DFT results

At the PBE level, Li2PtAl (#216) shows a volume of the conventional unit cell of 221.6 Å³, a number of atoms in the cell of 16 and a volume per atom of 13.85 Å³.

At the r2SCAN level, CsCu3TiSe4 (#11) shows a unit cell volume of 449.5 Å³ and a number of atoms in the cell of 18.

According to r2SCAN, Nd4InTe3 (#139) has a unit-cell volume (16 atoms) of 519.0 Å³.

According to SevenNet-0 (machine-learned potential), CoPd (R-3m) has a cell volume (hexagonal axes, Z = 3) of 80.76 Å³.

At the PET-OMat-S (machine-learned potential) level, La2Sn3SiSb2 (Fmmm) shows a unit cell volume of 860.0 Å³, a number of formula units Z of 4 and a volume per atom of 26.88 Å³.

At the PET-OMAD-S (machine-learned potential) level, MgAg3In3 (#148) shows a unit-cell volume (hexagonal axes, Z = 6) of 909.4 Å³ and a volume per atom of 21.65 Å³.

According to r2SCAN+U, AgCoF3 (#11) has a cell volume (10 atoms) of 124.2 Å³ and a volume per atom of 12.42 Å³.

At the r2SCAN+D3(BJ)-ATM+SOC level, D024 TiPt3 (P63/mmc) shows a cell volume of 239.3 Å³ and a number of atoms in the cell of 16.

According to r2SCAN, Ti6Mn5Al (#71) has a unit cell volume (24 atoms) of 349.4 Å³.

According to PBE, La2Ni2I (P-6m2) has a unit-cell volume (Z = 1) of 131.9 Å³.

According to r2SCAN+rVV10, CsSmHgTe3 (#63) has a unit-cell volume (24 atoms) of 895.2 Å³.

According to r2SCAN, Mn2ZrGa (#225) has a unit-cell volume of 254.7 Å³ and a number of atoms in the cell of 16.

At the PET-OMat-S (machine-learned potential) level, Ru2Rh2NiAl5 (#99) shows a unit cell volume (Z = 1) of 132.5 Å³ and a volume per atom of 13.25 Å³.

At the r2SCAN level, HfTi4C5 (#166) shows a unit cell volume (hexagonal axes) of 319.3 Å³, a number of formula units Z of 3 and a volume per atom of 10.64 Å³.

According to HSEsol, LiBaAs (#187) has a unit-cell volume of 78.72 Å³ and a number of atoms in the cell of 3.

At the r2SCAN+U level, V9O17 (#2) shows a volume of the unit cell (52 atoms) of 521.6 Å³.

According to r2SCAN+rVV10, PtIrCl8 (#21) has a unit cell volume of 948.0 Å³, a number of atoms in the cell of 40 and a volume per atom of 23.70 Å³.

At the r2SCAN level, InAlN2 (Pna21) shows a unit cell volume of 203.5 Å³ and a number of formula units Z of 4.

According to PET-MAD-S 1.6 (machine-learned potential), Pt2CdIn3Zn2 (#107) has a volume of the conventional unit cell of 290.9 Å³ and a number of atoms in the cell of 16.

According to r2SCAN+U, ZnNpF6·3H2O (#15) has a conventional cell volume (68 atoms) of 662.3 Å³.

According to PET-OMat-S (machine-learned potential), LaRh2Zn3 (#191) has a volume of the conventional unit cell of 107.2 Å³ and a number of formula units Z of 1.

According to r2SCAN, tetragonal HfO2 has a unit cell volume of 65.61 Å³ and a number of atoms in the cell of 6.

According to optB88-vdW, InB5N5Sb (#156) has a volume of the unit cell of 112.9 Å³ and a number of atoms in the cell of 12.

At the r2SCAN level, PrHg2 (P6/mmm) shows a unit-cell volume (Z = 1) of 77.34 Å³ and a volume per atom of 25.78 Å³.

At the vdW-DF-cx level, Mg2Ge2PBiAs2 (C2) shows a unit cell volume of 426.8 Å³, a number of atoms in the cell of 16 and a volume per atom of 26.68 Å³.

According to HSE06, Sc2GaTe (#63) has a unit cell volume (Z = 4) of 359.5 Å³ and a volume per atom of 22.47 Å³.

According to r2SCAN, InGaS2 (#11) has a volume of the conventional unit cell of 226.1 Å³ and a number of formula units Z of 2.

According to PBE, HfZrSe4 (Pc) has a unit cell volume of 279.9 Å³, a number of formula units Z of 2 and a volume per atom of 23.33 Å³.

At the SOGGA level, Zr3IrRhNiAl3 (#174) shows a unit cell volume (9 atoms) of 147.4 Å³.

At the LDA level, chalcopyrite CdGeP2 (I-42d) shows a conventional cell volume (16 atoms) of 345.3 Å³ and a volume per atom of 21.58 Å³.

According to GFN1-xTB (tight binding), In4SbN3 (#221) has a volume of the unit cell (Z = 1) of 146.6 Å³.

According to r2SCAN, YFe4Al8 (#139) has a conventional cell volume of 379.9 Å³ and a number of atoms in the cell of 26.